r2SCAN+rVV10 predicts that Fd$\bar{3}$m LaMg$_2$(100) on I4/mmm Ca$_4$As$_2$O(001) (remark: this method failed a lab check: work of separation) has a work of separation of 1.21 J/m².
r2SCAN+rVV10 predicts that R$\bar{3}$m RbErO$_2$(10$\bar{1}$4) on Ia$\bar{3}$ Lu$_2$O$_3$(110) has a work of separation of 1.43 J/m², a shortest distance across of 2.18 Å and an interface dipole of -1.14 eV.
r2SCAN+rVV10 gives P63/mmc Ti3SiC2(0001) on R-3m Bi4Se3(0001) a work of separation of 3.20 J/m², a shortest distance across of 2.48 Å and a contact potential of -0.22 eV.
r2SCAN+rVV10 predicts that Cmcm Pd$_3$Te$_2$(010) on Pm$\bar{3}$m YbHg(100) has a work of separation of 2.48 J/m², a shortest distance across of 2.81 Å and a contact potential of 1.64 eV.
r2SCAN+rVV10 predicts that R3m GeTe(11-20) on I-42m Cu2CdGeTe4(110) has a work of separation of 0.586 J/m², a shortest distance across of 2.41 Å and an interface dipole of -0.0388 eV.
r2SCAN+rVV10 predicts that Fm$\bar{3}$m Li$_2$Te(111) on F$\bar{4}$3m ZnSe(100), lattice match 4 has a work of separation of 0.595 J/m², a shortest distance across of 2.52 Å and an interface dipole of -1.22 eV.
r2SCAN+rVV10 gives R$\bar{3}$m Sb$_2$Te$_3$(0001) on Ibam SiS$_2$(100) a work of separation of 0.14 J/m², a shortest distance across of 3.76 Å and an interface dipole of 0.06 eV.
r2SCAN+rVV10 predicts that F-43m GaN(110) on Imma Zn2SnO4(100) [spinel (110)] has a work of separation of 1.98 J/m², a shortest distance across of 1.86 Å and an interface dipole of -0.669 eV.